DFT results

Na3Pr2TbTe6 (space group C2/m, #12) by r2SCAN+rVV10 → cell volume per atom 32.6 Å3/atom